Calculated properties

r2SCANh run on Ag₇InP₈N₁₆ (P4̄, tetragonal) finished: calculated Eg (with SOC) = 1.75 eV, mass density = 6.21 g cm⁻³, signed distance to the hull of all other phases (positive above) = 183 meV atom⁻¹